DFT results

| compound | functional | γ (r2SCAN) [mJ/(mol K²)] | experiment |
|---|---|---|---|
| CuAl2-type Zr₂Ni | r2SCAN with the coupling to phonons | 12.89 | Sommerfeld coefficient 14.55 mJ/(mol K²) (CuAl2 type) |